r2SCAN + SOC run on AgBi2InS5 in Cmc21, electrons (remark: The undoped crystal's own electrons and holes change the coefficient by 10 μV/K or more up to 10¹⁸ per cm³ at 900 K, and the second set's often at heavier doping and lower temperature too. Those values hang on the gap, and on giving electrons and holes the same relaxation time. r2SCAN usually makes a gap too narrow. HSE06 gives these bands a gap of 1.51 eV) finished: highest power factor normalised by the relaxation time at 300 K with a Seebeck coefficient of magnitude no less than 100 microvolts per K = 4.6 ×10¹⁰ W/(m K² s)
HSE06 + SOC run on MgIn2SnAs4 in I-42m, electrons finished: largest ratio of power factor to scattering time at 300 K = 0.96 ×10¹⁰ W/(m K² s), largest ratio of power factor to scattering time at 600 K = 2.6 ×10¹⁰ W/(m K² s), largest ratio of power factor to scattering time at 900 K = 4.8 ×10¹⁰ W/(m K² s)
HSE06 + SOC run on ordered Mg0.5Cd0.5Te0.5Se0.5 in I2_12_12_1, electrons finished: largest ratio of power factor to scattering time at 300 K = 1.7 ×10¹⁰ W/(m K² s), largest ratio of power factor to scattering time at 600 K = 4.6 ×10¹⁰ W/(m K² s), largest ratio of power factor to scattering time at 900 K = 8.2 ×10¹⁰ W/(m K² s)
r2SCAN + SOC run on Ruddlesden-Popper barium orthoplumbate, holes finished: largest ratio of power factor to scattering time at 300 K = 39 ×10¹⁰ W/(m K² s), largest ratio of power factor to scattering time at 600 K = 54 ×10¹⁰ W/(m K² s), largest ratio of power factor to scattering time at 900 K = 58 ×10¹⁰ W/(m K² s)
r2SCAN + SOC run on SrSnS2 in Cm, holes (remark: The undoped crystal's own electrons and holes change the coefficient by 10 μV/K or more up to 10¹⁸ per cm³ at 900 K, and the second set's often at heavier doping and lower temperature too. Those values hang on the gap, and on giving electrons and holes the same relaxation time. r2SCAN usually makes a gap too narrow. HSE06 gives these bands a gap of 0.82 eV) finished: largest ratio of power factor to scattering time at 300 K = 8.0 ×10¹⁰ W/(m K² s), largest ratio of power factor to scattering time at 600 K = 25 ×10¹⁰ W/(m K² s), largest ratio of power factor to scattering time at 900 K = 46 ×10¹⁰ W/(m K² s)
r2SCAN + SOC run on Ca2GaGeN in P2_1/m, holes (remark: The undoped crystal's own electrons and holes change the coefficient by 10 μV/K or more up to 10¹⁹ per cm³ at 300 K, up to 10¹⁹ at 600 K and up to 10²⁰ at 900 K, and the second set's often at heavier doping and lower temperature too. Those values hang on the gap, and on giving electrons and holes the same relaxation time. r2SCAN usually makes a gap too narrow. HSE06 gives these bands a gap of 0.42 eV) finished: highest power factor normalised by the relaxation time at 600 K with a Seebeck coefficient of magnitude no less than 100 microvolts per K = 20 ×10¹⁰ W/(m K² s)
r2SCAN + SOC run on M'-LuTaO4 in P2/c, electrons finished: largest ratio of power factor to scattering time at 300 K = 12 ×10¹⁰ W/(m K² s), largest ratio of power factor to scattering time at 600 K = 23 ×10¹⁰ W/(m K² s), largest ratio of power factor to scattering time at 900 K = 27 ×10¹⁰ W/(m K² s)
HSE06 + SOC run on SrCaMgAs2 in Cmc2_1, holes finished: largest ratio of power factor to scattering time at 300 K = 3.2 ×10¹⁰ W/(m K² s), largest ratio of power factor to scattering time at 600 K = 9.3 ×10¹⁰ W/(m K² s), largest ratio of power factor to scattering time at 900 K = 19 ×10¹⁰ W/(m K² s)
r2SCAN + SOC run on matlockite-type barium hydride bromide, holes finished: largest ratio of power factor to scattering time at 300 K = 5.6 ×10¹⁰ W/(m K² s), largest ratio of power factor to scattering time at 600 K = 15 ×10¹⁰ W/(m K² s), largest ratio of power factor to scattering time at 900 K = 26 ×10¹⁰ W/(m K² s)
HSE06 + SOC run on ordered Mg0.5Cd0.5S in Cm, electrons finished: largest ratio of power factor to scattering time at 300 K = 2.0 ×10¹⁰ W/(m K² s), largest ratio of power factor to scattering time at 600 K = 5.4 ×10¹⁰ W/(m K² s), largest ratio of power factor to scattering time at 900 K = 9.7 ×10¹⁰ W/(m K² s)
r2SCAN + SOC run on Sr4PtTi3O12 in P4/m, holes (remark: The undoped crystal's own electrons and holes change the coefficient by 10 μV/K or more up to 10¹⁸ per cm³ at 900 K, and the second set's often at heavier doping and lower temperature too. Those values hang on the gap, and on giving electrons and holes the same relaxation time. r2SCAN usually makes a gap too narrow. HSE06 gives these bands a gap of 2.66 eV) finished: largest ratio of power factor to scattering time at 300 K = 7.9 ×10¹⁰ W/(m K² s), largest ratio of power factor to scattering time at 600 K = 12 ×10¹⁰ W/(m K² s), largest ratio of power factor to scattering time at 900 K = 13 ×10¹⁰ W/(m K² s)
r2SCAN + SOC run on La3NS3 in Pnma, holes finished: largest ratio of power factor to scattering time at 300 K = 6.6 ×10¹⁰ W/(m K² s), largest ratio of power factor to scattering time at 600 K = 11 ×10¹⁰ W/(m K² s), largest ratio of power factor to scattering time at 900 K = 14 ×10¹⁰ W/(m K² s)